Computed values

ordered Ta$_{1.5}$Nb$_{1.5}$W (Imm2), under an applied pressure of 12 GPa by DFT-LDA => density of electronic states g(E) within roughly 0.2 eV on either side of the Fermi level 0.985 states/eV per atom
Mo$_4$AuGeC$_2$ (P$\bar{6}$m2), -0.8% uniaxial deformation along [11$\bar{2}$0] by HSE06 hybrid DFT => calculated bandgap energy 0.00 eV
Li2In2Se3S (C2) by r²SCAN+rVV10 => energy above hull (E$_{hull}$) 2 meV per atom, atomization energy per atom 3.51 eV per atom, mass density 4.26 g cm⁻³
monoclinic BiO$_2$(100)/rhombohedral InF$_3$(01$\bar{1}$2) by r²SCAN+rVV10 => work per unit area to separate the interface into two free surfaces 0.251 J m-2, shortest interatomic distance across the interface 2.63 Å, interface dipole potential -0.423 eV
Ba$_3$MgTiWO$_9$ (P6$_3$mc) by r2SCAN meta-GGA => calculated spin-orbit-corrected direct band-gap energy 3.26 eV
MoSi2 on GaAs(110) by r²SCAN with HSE06 band edges (remark: this method failed a lab check: a barrier's change between two contacts on one III–V crystal; this method failed a lab check: a barrier's change between two nitrides or other such compounds on Si or Ge) => electron barrier height 0.56 eV, hole barrier height 0.67 eV
Ti5CrN6 (C2/m) by r2SCAN meta-GGA (remark: not the ground state; doubtful) => B$_0$ 289 GPa
AgCuAl$_2$Te$_4$ (I$\bar{4}$2m) by r²SCAN+rVV10 => rms thermal displacement of Te atoms parallel to c at 298 K 0.108 Å, root-mean-square displacement of tellurium perpendicular to the c axis at 298 K 0.113 Å